compound, space group, functional, result
Li3CuS2, Ibam, r²SCAN, enthalpy of formation -1.18 eV/atom
AuCu2, Fd-3m, EAM (force field), cell volume per atom 13.6 Å^3/atom
Y2Te3, Fddd, HSE06, calculated min. direct gap 1.29 eV
AgBe3ScS5, R3m, r²SCAN, mass per unit volume 3.36 g/cm3; E_compound − E_competing phases 34 meV/atom; cohesive energy 4.58 eV/atom